Computed values

monoclinic B5 Ca2 Ir2 Pt7 in No. 8 was studied in r2SCAN, where its density equals 13.14 g/cm^3, its signed distance to the hull of all other phases (positive above) equals 23 meV per atom, its cohesive energy (E_coh) equals 6.15 eV atom⁻¹ and its total DOS at the Fermi energy equals 0.31 per eV per atom.
Within r²SCAN+rVV10, LaBr2Cl in P21/m is found to have a density of 4.75 g/cm^3, a signed distance to the hull of all other phases (positive above) of -1 meV per atom and a cohesive energy (E_coh) of 4.62 eV atom⁻¹.
Within r²SCAN+rVV10, monoclinic Br4 Cl2 Mg3 in No. 12 is found to have a density of 3.39 g/cm^3.
rhombohedral Ga8 La2 Pd9 in No. 166 was studied in r2SCAN, where its density equals 9.20 g/cm^3, its cohesive energy (E_coh) equals 4.27 eV atom⁻¹ and its total DOS at the Fermi energy equals 0.51 per eV per atom.
ZrNi3 in R-3m was studied in PBE, where its density equals 8.42 g/cm^3, its signed distance to the hull of all other phases (positive above) equals -35 meV per atom, its cohesive energy (E_coh) equals 5.60 eV atom⁻¹ and its total DOS at the Fermi energy equals 0.33 per eV per atom. Experimentally, ZrNi3 (P63/mmc) has a density of 8.3 g/cm³.